Computed values

Q: What does PBEsol+DMFT give for ordered Zr0.5Ti0.5Si (space group Amm2)?
A: The electronic specific heat coefficient is 1.608 mJ/(mol K²).

Task: estimate the PBEsol+DMFT result for Zn9Ni2Au (space group P4/mmm).
Answer: electronic specific heat coefficient 9.23 mJ/(mol K²)

Task: estimate the PBEsol+DMFT result for Cu3AlS4 (space group I-42m) (under uniaxial strain of +2.25% in the [001] direction).
Answer: electronic specific heat coefficient 14.336 mJ/(mol K²)

Task: estimate the PBEsol+DMFT result for Ni2PdS4 (space group Cmmm).
Answer: electronic specific heat coefficient 12.131 mJ/(mol K²)